DFT results

WCl4 (space group P-1); r²SCAN+U+rVV10 (remark: the magnetic order is undecided); magnetisation μ_0M: 0.19 T; energy of the lowest non-ferromagnetic order relative to the ferromagnetic state: 0.0 meV per magnetic atom
CoVO3 (space group P-1); r2SCAN; magnetisation μ_0M: 0.00 T; energy of the lowest non-ferromagnetic order relative to the ferromagnetic state: -15 meV per magnetic atom
Na2WTcO6 (space group P21/c); r2SCAN; magnetisation μ_0M: 0.00 T; energy of the lowest non-ferromagnetic order relative to the ferromagnetic state: -164.6 meV per magnetic atom
LaMnN2 (space group Pmmn); r2SCAN; magnetisation μ_0M: 0.00 T; energy of the lowest non-ferromagnetic order relative to the ferromagnetic state: -193 meV per magnetic atom
NiO (space group P63/mmc); r²SCAN+U; magnetisation μ_0M: 0.00 T; energy of the lowest non-ferromagnetic order relative to the ferromagnetic state: -102 meV per magnetic atom
CrAsO4 (space group Cmmm); r²SCAN+U; magnetisation μ_0M: 0.00 T; energy of the lowest non-ferromagnetic order relative to the ferromagnetic state: -44 meV per magnetic atom
GdCoGa2 (space group Cmmm); r2SCAN; magnetisation μ_0M: 0.00 T; modulus of the electron spin polarization P(E_F): 0.0 %
Mn3Fe2O2F8 (space group P42/mnm); r²SCAN+U; magnetisation μ_0M: 0.32 T; energy of the lowest non-ferromagnetic order relative to the ferromagnetic state: -101 meV per magnetic atom